Calculated properties

At the r²SCAN level, LaCuSi2 (Cmcm, #63) shows an enthalpy of formation of -0.65 eV atom⁻¹.
At the r2SCAN+U level, La2ScTiO6 (P21/c) shows a high-frequency edge of the phonon DOS of 672 cm⁻¹, an arithmetic mean of the phonon frequencies of 309 cm⁻¹, a Debye temperature from the mean phonon frequency of 592 K, a largest gap in the vibrational density of states (VDOS) of 86 cm⁻¹, a vibrational zero-point energy of 57.4 meV/atom and a mass-specific isochoric heat capacity at 298 K of 0.435 J/g·K.
According to PBEsol, CdHfN2 (R-3m, #166) has an enthalpy of formation of -0.90 eV atom⁻¹.
According to HSE06, CsCd4P2As (P4/mmm, #123) has a lowest zone-center optical phonon frequency (negative if imaginary) of 30.96 cm⁻¹.
At the r²SCAN level, LaMgZnIn (F-43m, #216) shows an enthalpy of formation of -0.39 eV atom⁻¹.
At the CCSD(T) embedded in RPA+ level, Cl migration by the interstitial mechanism in LaAlO3 (rhombohedral, charge +1) (remark: this method missed its lab check) shows an activation energy for 3D migration of 2.01 eV.
At the HSE06+D3(BJ) level, HfNb2S6 (P-31m) (remark: without LO-TO splitting) shows a highest-frequency Γ mode without LO–TO splitting of 399 cm⁻¹.
According to r2SCAN with HSE06 band edges, the point defect Ba_i in BaTi2F10 (C2/c, #15) (remark: further charges may be stable) has an unpaired-spin count for q = +2 of 0.00 and an unpaired-spin count for q = +1 of 1.
According to r2SCAN+rVV10 with HSE06 band edges, Li on Hg's site in Ag2HgI4 (P-42m) (in equilibrium with the phases into which the crystal would decompose) (remark: further charges may be stable) has a ΔEf(q = 0) with the Fermi energy at the VBM of 1.33 eV and a ΔEf(q = -1) with the Fermi energy at the VBM of 1.38 eV.
According to r2SCAN+rVV10, the 119Sn Mössbauer spectrum of TlPbSnBr5 (C2/c) has a Sn isomer shift δ (vs. CaSnO3 or SnO2) of 3.89 mm/s, a Mössbauer quadrupole splitting of tin of 0.63 mm/s, a zz component of the Sn electric-field-gradient tensor in its principal axis system of -7.42 ×10²¹ V/m² and a ηQ(Sn) of 0.44.
According to r²SCAN, Mg3Pd4Ga4 (Immm, #71) has a L* of 88, an a* of -1, a b* value of 8 and a C* (CIELAB color) of 8.
According to r²SCAN, SrCuMnS3 (P21/m) has a magnetization M of 0.67 Bohr magnetons per atom.
According to r2SCAN shifted to the HSE06 gap, ScHS (P-6m2) has a static index of refraction (electronic only) of 3.02, a high-frequency relative permittivity of 9.12, an optical constant n at 589 nm of 3.36, an optical birefringence (λ → ∞) of 0.073, a birefringence at 589 nm of 0.151 and an energy at which direct absorption first reaches 1 per micrometre of 1.71 eV.
According to PBEsol, the (100) surface plane of Fe2PdNi2 (P4/mbm, #127) (10.1 Å film) has a WF of 4.45 eV.
According to r2SCAN+D4, PtTe5 (P-3m1, #164) has an enthalpy of formation of -0.16 eV atom⁻¹.
According to r²SCAN, Cu2Zn4Al (Cmmm, #65) has a Cu 3d partial density of states at the Fermi level per eV per Cu atom of 0.055, a Zn 3d partial density of states at the Fermi level per eV per Zn atom of 0.006 and an Al 3p partial density of states at the Fermi level per eV per Al atom of 0.24.
At the r2SCAN with HSE06 band edges level, the point defect Ti_i in m-ZrO2 (in the growth that favours it most) shows a ΔEf(q = +4) with the Fermi energy at the VBM of -10.80 eV, a ΔEf(q = +3) with the Fermi energy at the VBM of -8.30 eV, a ΔEf(q = +2) with the Fermi energy at the VBM of -5.20 eV, a ΔEf(q = 0) with the Fermi energy at the VBM of 3.19 eV, a ΔEf(q = -1) with the Fermi energy at the VBM of 7.81 eV and a ΔEf(q = -2) with the Fermi energy at the VBM of 12.78 eV.
According to r²SCAN, TaNbO5 (Pnma, #62) has a K0 of 109 GPa.
According to r2SCAN+rVV10, Pd4S(100) [P-421c] on top of Cu3NbSe4(110) [P-43m] (remark: this method failed a lab check: work of separation) has an ideal work of separation of 1.63 J/m2.
According to r²SCAN, La4GeCBi (Cmcm, #63) has a Bi 6p partial density of states at the Fermi level per eV per Bi atom of 0.049.
According to r²SCAN, ScHfInGa (P4mm, #99) has an unscreened free-electron (Drude) plasma energy of 4.31 eV, a minimum principal-axis bare plasma energy ħω_p,min of 3.10 eV, a ħω of the lowest plasmon of 14.18 eV, a fraction of incident sunlight absorbed by an opaque specimen of 46 %, a visible transmittance T_vis at a film thickness of 10 nm of 24 % and a width of the energy range where the principal components of Re ε differ in sign of 0.00 eV.
At the r2SCAN with HSE06 band edges level, the point defect V_S in AgNiSbS3 (P212121, #19) (site 4a at 0.16 0.12 0.91, in the growth that favours it most) (remark: further charges may be stable) shows a ΔEf(q = 0) with the Fermi energy at the VBM of 1.17 eV.
At the HSE06 level, a (100)-oriented slab of YSc2Sb3 (about 8 Å thick ({110} on the underlying cubic axes)) shows a WF of 4.08 eV.
At the r2SCAN+rVV10 shifted to the HSE06 gap level, SrLaAsO (Pmc21, #26) shows a static index of refraction (electronic only) of 2.69, a high-frequency relative permittivity of 7.25, an optical constant n at 589 nm of 2.94, an optical birefringence (λ → ∞) of 0.300, a birefringence at 589 nm of 0.483 and an energy at which direct absorption first reaches 1 per micrometre of 1.02 eV.